Simulation summary

crystal; space group; case; functional; remark; calculated energy gap [eV]; experimental value
rhombohedral AlF3; -; -; GW (G₀W₀@r²SCAN); -; 13.7; band gap = 11.0 eV (approximate value)
Dy3SmNa4S8; #166; -; HSE06; 4f levels left out; 3.2; -
Al6AsSb5; #25; -; HSE06; -; 1.5; -
Hg3MgS3Te; #31; -; r²SCAN+SOC; -; 0.6; -
Ta2PbO6; #123; -; revTPSS; -; 2.2; -
Cd4SSeTe2; P3m1; -; M08-HX; -; 3.2; -
B1 YN; -; -; r²SCANh; -; 1.1; band gap = 1.5 eV
aluminate sodalite WAl6Ca4O16; #217; -; vdW-DF-cx; -; 4.1; -
V3P2O8; #64; -; HSE06; -; 3.6; -
ordered Ba0.5Ca0.5H2; #62; -; HSE06; -; 2.4; -
W8SnBa7N24; #1; -; HSE06; -; 2.2; -
Au2TlSb; #123; -; r²SCAN-L; -; 0.0; -
Ge3Bi2Te6; #166; strained +3.6% in shear between [1-100] and [0001]; HSE06; -; 0.9; unstrained Ge3Bi2Te6 (R-3m): band gap = 0.24 eV (0 K)
AlZrSc2; #119; -; r²SCAN; -; 0.0; -
Ti2As; P4/nmm; -; LDA; -; 0.0; -
RhMnNb6; #200; -; r²SCAN; -; 0.0; -
HgCd4SSe4; #160; +1.6% (0001) biaxial strain, out-of-plane dimension fixed; DD-r²SCANH; -; 1.1; -
MnSrTl2Cl6; #148; -; HSE06; -; 5.0; -
Rh6Sm2BC; #225; -; HSE06; -; 0.0; -
BiICl2; #63; -; HSE06; -; 3.0; -
Ag2PdF6; P42/mnm; -; HSE06; -; 2.0; -
LuF3; P-3m1; -; HSE06; -; 9.4; -
TiO; P-62m; +4.5% biaxial strain in the (0001) plane, other dimensions held; HSE12; -; 0.0; -
TiZrBa2N4; #99; -; HSE06; -; 1.9; -